Computed values

compound  system  method  remark  result
interstitial H at the SiO2/Si0.75Ge0.25(001) interface  1.66×10¹⁴ cm⁻²  r2SCAN  another sort of site lies lower; an idealized interface; this method failed its lab check  energy to transfer the dopant from the Si0.75Ge0.25 interior to the interface -0.42 eV; ΔV_dopant (electron energy, SiO2 − Si0.75Ge0.25) 0.00 eV
yttrium atom replacing titanium at the interface between Ti(0001) and the 4H-SiC(0001) substrate  3.05×10¹⁴ cm⁻²  HSE06  the contact is strongly strained; an idealized interface; the same calculation in r2SCAN failed its lab check on Si and Ge  segregation energy relative to bulk titanium 0.14 eV
GaAs/Ge(001) heterojunction with Sb replacing an interfacial Ge atom  1.55×10¹⁴ cm⁻²  HSE06  -  segregation energy relative to bulk germanium -0.09 eV
(0001)-oriented Ti5Si3 contact on (111)-oriented silicon, with nitrogen substituted for silicon at the interface  1.95×10¹⁴ cm⁻²  HSE06  another sort of site lies lower; the contact is strongly strained; the reference site may not be converged; a lone dopant may differ; an idealized interface; the same calculation in r2SCAN failed its lab check  segregation energy relative to bulk silicon -4.18 eV; energy to transfer the dopant from the Ti5Si3 interior to the interface -4.00 eV; solute partitioning energy from silicon into Ti5Si3 -0.19 eV
InAs/GaSb(001) heterostructure with an interfacial Ga atom replaced by Mn  1.33×10¹⁴ cm⁻²  r2SCAN  -  energy to transfer the dopant from the GaSb interior to the interface -0.02 eV
Be in place of Ge or Si at the interface of Si0.75Ge0.25 on Si(110)  1.19×10¹⁴ per cm²  HSE06  the alloy is an ordered stand-in  segregation energy relative to bulk silicon -0.31 eV; energy to transfer the dopant from the Si0.75Ge0.25 interior to the interface 0.04 eV; solute partitioning energy from silicon into Si0.75Ge0.25 -0.35 eV
substitutional Te on Ge or Si sites at the Si0.5Ge0.5/Si(110) interface  1.19×10¹⁴ cm⁻²  r2SCAN  the alloy is an ordered stand-in  segregation energy relative to bulk silicon -0.02 eV; energy to transfer the dopant from the Si0.5Ge0.5 interior to the interface 0.00 eV; solute partitioning energy from silicon into Si0.5Ge0.5 -0.02 eV
Se in place of Si at the interface of TiSi(001) on Si(111)  1.95×10¹⁴ per cm²  r2SCAN  the contact is strongly strained; a lone dopant may differ; an idealized interface; this method failed its lab check  segregation energy relative to bulk silicon -1.91 eV; energy to transfer the dopant from the TiSi interior to the interface -1.16 eV; solute partitioning energy from silicon into TiSi -0.75 eV
Sn in place of Si at the interface of NiSi(100) on Si(111)  0.65×10¹⁴ per cm²  r2SCAN  the contact is strongly strained; an idealized interface; this method failed its lab check  segregation energy relative to bulk silicon -0.16 eV; energy to transfer the dopant from the NiSi interior to the interface -0.69 eV
As_Si at the 7-fold CoSi2/Si(001) interface  1.69×10¹⁴ cm⁻²  r2SCAN  the contact is strongly strained; the reference site may not be converged; an idealized interface; this method failed its lab check  segregation energy relative to bulk silicon -0.53 eV; energy to transfer the dopant from the CoSi2 interior to the interface -0.76 eV; solute partitioning energy from silicon into CoSi2 0.23 eV
(010)-oriented NiGe contact on (001)-oriented germanium, with silicon substituted for germanium at the interface  1.55×10¹⁴ cm⁻²  r2SCAN  an idealized interface; this method failed its lab check  segregation energy relative to bulk germanium -0.39 eV; energy to transfer the dopant from the NiGe interior to the interface -0.01 eV; solute partitioning energy from germanium into NiGe -0.38 eV
sulfur occupying germanium or silicon sites at the interface of silicon grown on (001)-oriented Si0.75Ge0.25  1.66×10¹⁴ cm⁻²  HSE06  the alloy is an ordered stand-in  energy to transfer the dopant from the Si0.75Ge0.25 interior to the interface 0.01 eV; segregation energy relative to bulk silicon -0.06 eV; partitioning energy (bulk Si minus bulk Si0.75Ge0.25) 0.07 eV